DFT results

With r2SCAN+rVV10, we obtain for Tl2AgSbSe4 (C2/c, no. 15) a formation energy of -0.30 eV/atom.
Calculations on K4MgCr2F11 (C2/c, no. 15) (transition: Néel) with r2SCAN+U fit to orders yield a Curie-Weiss temperature from energy mapping of 123 K.